WRu3 [Pm-3m] | r2SCAN+rVV10 | unit-cell volume (Z = 1): 56.25 Å³
CsCu4S3 [P4/mmm] | r2SCAN meta-GGA | volume of the conventional unit cell: 150.8 Å³ | number of atoms in the cell: 8
GdSnC [P4/nmm] | HSE06 hybrid DFT (remark: doubtful: it relaxed to a cell whose proportions differ from the given one's by over 8%) | unit cell volume (Z = 2): 128.8 Å³
orthorhombic CaSnO3 | GGA-PBE | unit cell volume (Z = 4): 256.0 Å³
AgSe2O5 [I-4] | PBE+D3 | unit cell volume: 616.3 Å³ | number of formula units Z: 4
ordered Sn0.5Si0.5O2 [C2221] | r2SCAN meta-GGA | volume of the unit cell: 386.5 Å³ | number of atoms in the cell: 24
alpha-quartz SiO2 [P3221] | revPBE | unit cell volume (9 atoms): 124.8 Å³
SnOS [P213] | PET-OMAD-S (machine-learned potential) | volume of the unit cell (12 atoms): 187.0 Å³
ordered ScAs0.5Sb0.5 [R-3m] | TM | cell volume V (hexagonal axes, 12 atoms): 268.0 Å³
ScV2 [P6/mmm] | HSE06 hybrid DFT | unit cell volume (3 atoms): 48.64 Å³
InSnTe2 [P4/mmm] | PET-OMat-S (machine-learned potential) | conventional cell volume: 128.5 Å³ | number of atoms in the cell: 4
Au3F8 [P21/c] | r2SCAN+D4 | cell volume (Z = 2): 317.2 Å³ | volume per atom: 14.42 Å³
Li5Ir2Ga3 [R-3m] | r2SCAN meta-GGA | conventional cell volume (hexagonal axes): 810.6 Å³ | number of atoms in the cell: 60 | volume per atom: 13.51 Å³
AgInAsO5 [P-1] | r2SCAN+rVV10 | volume of the conventional unit cell: 208.3 Å³ | number of formula units Z: 2 | volume per atom: 13.02 Å³
La4GaNTe [Cmcm] | r2SCAN+rVV10 | unit cell volume (28 atoms): 792.1 Å³
ordered Mg0.2Hg0.8Te [I-4m2] | HSE06+D3 | unit cell volume (20 atoms): 664.0 Å³
MgCdZn2Se2S2 [C2] | HSE06 hybrid DFT | volume of the conventional unit cell (16 atoms): 377.0 Å³
Lu5Pd2Cu2 [I4/mmm] | r2SCAN meta-GGA | unit-cell volume: 376.9 Å³ | number of formula units Z: 2 | volume per atom: 20.94 Å³
NbV4Ir [F-43m] | GGA-PBEsol | volume of the unit cell: 331.8 Å³ | number of formula units Z: 4
Mg3Nb2O8 [C2/m] | HISS | volume of the conventional unit cell: 302.8 Å³ | number of formula units Z: 2 | volume per atom: 11.65 Å³
KBrCl2 [R-3m] | r2SCAN meta-GGA | unit cell volume (hexagonal axes, 12 atoms): 482.6 Å³ | volume per atom: 40.21 Å³
G-phase Hf6Ni16Si7 | r2SCAN meta-GGA | conventional cell volume: 1451 Å³ | number of atoms in the cell: 116
ordered Si0.5Sn0.25Ge0.25 [Cm] | GGA-PBEsol | unit cell volume: 573.2 Å³ | number of atoms in the cell: 24
PtI2 [Pnma] | r2SCAN+D4 | unit-cell volume (12 atoms): 430.4 Å³